First-principles data

We ran r²SCAN+U on monoclinic BaFeO3 (space group C2/c, No. 15) and found that its ρ_calc is 5.63 g/cm3 and its energy relative to the most stable decomposition products is 72 meV per atom. Measurements on BaFeO3 (perovskite type) find a density of 6.303 g/cm³ (X-ray cell volume).